Formula & Space group & System & Functional & Result \\
\hline
zinc diarsenide & P4$_{3}$2$_{1}$2, tetragonal & O$_\text{As}$, at (0.0, 0.98, 0.87) on the 8b Wyckoff position & r2SCAN with HSE06 band edges & zero-phonon energy for hole capture at a centre of charge -1 0.89 eV; lattice relaxation energy for hole capture by the -1 charge state 0.33 eV; mean energy of the phonons coupled to hole capture by a centre of charge -1 14 meV; lower-bound Huang-Rhys factor for capture of a hole by the defect with charge -1 23.1; ΔE$_{b}$ (classical, nonradiative hole capture, q = -1) 0.23 eV; emission peak energy for radiative hole capture in charge state -1 0.56 eV \\
orthorhombic Y2W3O12 & Pbcn & O vacancy, site 8d at 0.24 0.18 0.48 & r2SCAN with HSE06 band edges & zero-phonon energy for hole capture at a centre of charge 0 3.46 eV; lattice relaxation energy for hole capture by the 0 charge state 1.36 eV; emission peak energy for radiative hole capture in charge state 0 2.10 eV; free-to-bound emission linewidth at 300 K (hole capture in charge state 0) 0.69 eV \\
Cd$_{2}$ZnTe$_{3}$ & Cc, monoclinic & Te$_\text{Cd}$, on the 4a site, fractional coordinates 0.0, 0.25, 0.5 & r2SCAN+rVV10 with HSE06 band edges & no-phonon line energy for electron trapping by the defect in charge state +1 1.27 eV; Franck–Condon shift for electron capture at charge +1 0.41 eV; average phonon energy for electron capture in charge state +1 14 meV; HR factor S, lower limit (e⁻ capture, charge state +1) 28.6; classical electron capture barrier ΔE$_{b}$ (initial charge +1) 0.46 eV; PL peak position for radiative electron capture by the +1 charge state 0.87 eV \\
barium hexachloroplatinate & C2/c, monoclinic & V$_\text{Cl}$, 8f site, fractional coordinates 0.02, 0.19, 0.95 & r2SCAN+rVV10 with HSE06 band edges & no-phonon line energy for electron trapping by the defect in charge state +1 2.00 eV; Franck–Condon shift for electron capture at charge +1 0.73 eV; average phonon energy for electron capture in charge state +1 28 meV; HR factor S, lower limit (e⁻ capture, charge state +1) 26.3; classical electron capture barrier ΔE$_{b}$ (initial charge +1) 0.55 eV; PL peak position for radiative electron capture by the +1 charge state 1.27 eV \\